DFT results

Q: What does r²SCAN give for Al₄CS₄ (space group Cmc2₁)?
A: The harmonic mean of the directional hole effective masses is 0.848 m_e and the maximum phonon frequency at Γ (simulation cell) is 737.7 1/cm.

Q: What does HSE give for SrMnTeO6 (space group P312)?
A: The harmonic mean of the directional hole effective masses is 2.882 m_e, the Voigt–Reuss–Hill shear modulus is 55.03 GPa, the Hill-averaged Young's modulus is 141.5 GPa, the elastic constant C11 is 250.4 GPa, the elastic constant C12 is 104.6 GPa and the elastic constant C13 is 56.19 GPa.

Q: What does rVV10 give for Bi₂Sn₂STe₄ (space group R3m)?
A: The harmonic mean of the directional hole effective masses is 0.292 m_e, the Voigt–Reuss–Hill shear modulus is 11.44 GPa, the Hill-averaged Young's modulus is 30.63 GPa, the elastic constant C11 is 56.84 GPa and the elastic constant C12 is 25.64 GPa.

Q: What does AM05 give for PdBaS₂O₆ (space group C2/c)?
A: The harmonic mean of the directional hole effective masses is 2.043 m_e.

Q: What does TASK give for Zn₃MgTe₄ (space group P4̄3m)?
A: The harmonic mean of the directional hole effective masses is 0.322 m_e.

Q: What does optB88-vdW give for Au₂GeS₃ (space group Cc)?
A: The harmonic mean of the directional hole effective masses is 0.401 m_e.

Q: What does HLE16 give for Cd₂AgCu₃Si₂Te₈ (space group C2)?
A: The harmonic mean of the directional hole effective masses is 0.353 m_e.

Q: What does r²SCAN give for SnCa₄SiO₈ (space group Cmmm) (remark: doubtful)?
A: The harmonic mean of the directional hole effective masses is 1.434 m_e.

Task: estimate the SCC-DFTB+LJ (tight binding) result for C₁₆H₈N₂ (space group P1̄) (under 3 GPa pressure) (remark: doubtful).
Answer: harmonic mean of the directional hole effective masses 6.944 m_e

Q: What does r²SCAN give for Al₂Se₃ (space group Pna2₁) (under 3 GPa pressure)?
A: The harmonic mean of the directional hole effective masses is 0.400 m_e.

Task: estimate the GGA-PBEsol result for Pb3ZrTi2O9 (space group Pm) (+2.4% uniaxial strain along [001]).
Answer: harmonic mean of the directional hole effective masses 0.521 m_e, elastic strain energy 2.632 meV/atom and uniaxial stress (tension positive) 1.740 GPa

Task: estimate the MGGAC result for HfSnS4 (space group P-3m1).
Answer: harmonic mean of the directional hole effective masses 1.214 m_e